DFT results

rhombohedral Cs3Rb2AuSb2 (R-3m, no. 166); SevenNet-0+D3(BJ) (machine-learned potential); elastic stiffness coefficient c44 1.48 GPa; Hill-averaged Poisson ratio 0.367; isotropic aggregate VP 1.915 km/s; transverse elastic wave velocity in the polycrystal 0.878 km/s; Debye temperature from elastic constants 84.69 K
trigonal Ga6P3As2Sb (P3m1, no. 156); PET-MAD-S 1.6 (machine-learned potential); elastic stiffness coefficient c44 35.30 GPa; Hill-averaged Poisson ratio 0.243; Vickers hardness (empirical model) 6.337 GPa; isotropic aggregate VP 5.058 km/s; transverse elastic wave velocity in the polycrystal 2.948 km/s; Debye temperature from elastic constants 345.2 K
hexagonal V4MgC2Sb (P-6m2, no. 187); SevenNet-0 (machine-learned potential); elastic stiffness coefficient c44 27.60 GPa; Hill-averaged Poisson ratio 0.326; isotropic aggregate VP 5.013 km/s; transverse elastic wave velocity in the polycrystal 2.548 km/s; Debye temperature from elastic constants 357.0 K
rhombohedral As2Sb2S3Se3 (R3m, no. 160); PET-OMAD-S+D3(BJ) (machine-learned potential); elastic stiffness coefficient c44 38.50 GPa; Hill-averaged Poisson ratio 0.279